DFT results

Mg6NiIn2 (space group No. 189) | r2SCAN | elastic constant (C11) 92.8 GPa | elastic constant (C12) 30.3 GPa | elastic constant (C13) 35.8 GPa | elastic constant (C33) 61.0 GPa | elastic constant (C44) 23.6 GPa
La3Pd7Sb4 (space group No. 12) | r2SCAN | elastic constant (C11) 135 GPa | elastic constant (C12) 84.1 GPa | elastic constant (C13) 82.6 GPa | elastic constant (C22) 160 GPa | elastic constant (C23) 82.2 GPa | elastic constant (C33) 154 GPa